compound & symmetry & case & measured & method & remark & result \\
\hline
copper(I) phosphide & P-3m1, #164 & - & Cu3P (Cu3As type, hexagonal): density = 7.15 g/cm³ & r2SCAN & elastically unstable & density 7.39 g/cm³ \\
Ba(OH)I & Pnma & - & - & r2SCAN+rVV10 & - & highest phonon frequency 3762 cm-1; highest longitudinal phonon frequency at gamma 3762 cm-1; mean phonon frequency 498 cm-1; Debye temperature of the mean phonon frequency 956 K; widest phonon gap 3204 cm-1; zero point energy 92.6 meV/atom \\
SrDy2O4 & Pnma, #62 & - & - & PBE0 & - & static dielectric constant 20 \\
L12 Ag3Au & Pm-3m, #221 & - & - & r2SCAN & - & formation energy -0.1 eV/atom \\
YBi2O4F & P4/mmm, #123 & electrons & - & HSE06 + spin-orbit coupling & - & highest power factor over relaxation time (300 K) 2.3 ×10¹⁰ W/(m K² s); highest power factor over relaxation time (600 K) 6.4 ×10¹⁰ W/(m K² s); highest power factor over relaxation time (900 K) 12 ×10¹⁰ W/(m K² s) \\
Sc5Ru3 & P63/mcm, #193 & - & - & r2SCAN & - & reflectance (450 nm) 59 %; reflectance (550 nm) 57 %; reflectance (633 nm) 58 %; reflectance (650 nm) 58 % \\
monoclinic aluminum niobate (010) surface & - & - & - & r2SCAN & - & surface energy 1.1 J/m2 \\
Tl3CePu2S6 & C2/m & - & - & r2SCAN+rVV10 shifted to the HSE06 gap & - & refractive index at 589 nm (nearly perpendicular to the ab plane) 2.48; refractive index at 589 nm (at 4° from a) 2.59; refractive index at 589 nm (along b) 2.65 \\
CuMg2Se3 & P63/mcm, #193 & - & - & r2SCAN & - & bulk modulus 62 GPa \\
Pr4O4Se3 & Amm2 & at 300 K & - & r2SCAN & - & cubic forces at classical thermal displacements percent of harmonic 17; four phonon percent of heat carrying phonons scattering 6; tunnelling percent of conductivity 4 \\
Hf4ZnGa3 & Pmm2, #25 & - & - & r2SCAN & - & mean Bader charge (Hf) 1.38 e; mean Bader charge (Zn) -1.31 e; mean Bader charge (Ga) -1.40 e \\
AlB3N4 & P-4m2, #115 & - & - & PET-OMat-S (machine-learned potential) & without LO-TO splitting & highest zone-center phonon 1138 cm-1 \\
InP/In0.875Ga0.125As0.375P0.625 interface on a (001) InP substrate & - & - & - & HSE06 + spin-orbit coupling & - & electron barrier from the first layer into the second -0.194 eV; hole barrier from the first layer into the second -0.205 eV; computed first layer's gap 1.384 eV; computed second layer's gap 0.985 eV \\
LaScSi3 & Cmcm & - & - & r2SCAN & - & states at the Fermi level per eV per atom of its element (La 5d) 0.40; states at the Fermi level per eV per atom of its element (La 4f) 0.13; states at the Fermi level per eV per atom of its element (Sc 3d) 0.59; states at the Fermi level per eV per atom of its element (Si 3p) 0.22 \\
Ca3VN3 & Cmcm, #63 & absolute temperature 300 K & - & r2SCAN & - & frequency below which heat is carried in 100 nm grains (50%) 117 cm-1; frequency below which heat is carried in 100 nm grains (90%) 276 cm-1 \\
zinc-blende aluminum arsenide & - & interstitial indium diffusion, singly positive & - & r2SCAN & - & migration barrier (in all three dimensions) 0.69 eV \\